With r2SCAN, we obtain for Li2SiS3 (space group Imm2, #44) a unit cell volume of 230.3 Å³ and a number of formula units Z of 2.
Calculations on Fe7Si4 (space group P-6m2, #187) with r2SCAN (remark: doubtful) yield a cell volume of 132.6 Å³ and a number of formula units Z of 1.
Calculations on YSn2 (space group Cmcm) with r2SCAN yield a cell volume (Z = 4) of 316.6 Å³.
With HSE06, we obtain for Rb3KO2 (space group R3m, #160) a volume of the conventional unit cell (hexagonal axes) of 448.7 Å³ and a number of formula units Z of 3.
Calculations on Sr2MgGa3Ge4 (space group P-4m2, #115) with r2SCAN yield a cell volume (Z = 1) of 222.4 Å³.
Calculations on Fe4VSe5 (space group P2_1/m, #11) with r²SCAN+rVV10 yield a unit cell volume of 812.8 Å³, a number of atoms in the cell of 40 and a volume per atom of 20.32 Å³.
Calculations on CsBa2ReO6 (space group P2_1/c, #14) with r2SCAN yield a unit-cell volume of 364.4 Å³ and a number of atoms in the cell of 20.
Calculations on zinc-blende BAs with GFN1-xTB (tight binding) yield a volume of the conventional unit cell of 104.4 Å³ and a number of formula units Z of 4.
With r2SCAN, we obtain for GdCl2F (space group C2/c, #15) a unit cell volume of 341.0 Å³ and a number of formula units Z of 4.
With HSE06+D3, we obtain for Cd2Re2O7 (space group Fd-3m) a cell volume of 1045 Å³ and a number of formula units Z of 8.
With PBE, we obtain for Au2S3 (space group Fdd2, #43) a volume of the unit cell (Z = 8) of 872.3 Å³.
With PBEsol, we obtain for Li2Zn3O4 (space group P-4m2) a unit cell volume (18 atoms) of 189.5 Å³.
Calculations on Zn2SiO4 (space group I-42m, #121) with MACE-MPA-0 (machine-learned potential) yield a volume of the unit cell (14 atoms) of 180.4 Å³ and a volume per atom of 12.89 Å³.
With SCAN, we obtain for cubic AlAs a volume of the conventional unit cell of 182.8 Å³ and a number of formula units Z of 4.
With PET-OMAD-S (machine-learned potential), we obtain for ZnSnN2 (space group R3m, #160) a volume of the conventional unit cell (hexagonal axes, Z = 3) of 162.1 Å³.
With PBEsol, we obtain for Ru4Cu3Ag (space group R-3m, #166) a unit cell volume (hexagonal axes) of 316.2 Å³ and a number of formula units Z of 3.
Calculations on beta-SnTe with PBE yield a unit cell volume (8 atoms) of 261.4 Å³ and a volume per atom of 32.68 Å³.
Calculations on stannite Ag2ZnSiSe4 with MACE-MPA-0 (machine-learned potential) yield a volume of the unit cell (16 atoms) of 401.9 Å³ and a volume per atom of 25.12 Å³.
With PBEsol, we obtain for Tl2TeS4 (space group I4/m, #87) a unit cell volume of 372.1 Å³ and a number of atoms in the cell of 14.
With r2SCAN, we obtain for KYS2 (space group R-3m) a volume of the conventional unit cell (hexagonal axes) of 310.6 Å³, a number of formula units Z of 3 and a volume per atom of 25.88 Å³.
Calculations on CoNiSn4 (space group R-3m, #166) with r²SCAN+rVV10 yield a volume of the unit cell (hexagonal axes, 18 atoms) of 348.3 Å³ and a volume per atom of 19.35 Å³.
Calculations on BiPSe4 (space group Cm, #8) with SCAN yield a unit cell volume of 368.5 Å³ and a number of atoms in the cell of 12.
Calculations on Y2Ni2Al (space group C2/c, #15) with r2SCAN yield a cell volume of 374.2 Å³ and a number of formula units Z of 4.
With r²SCAN+rVV10, we obtain for Ta3CSe3 (space group R-3, #148) a unit cell volume (hexagonal axes, 42 atoms) of 773.2 Å³ and a volume per atom of 18.41 Å³.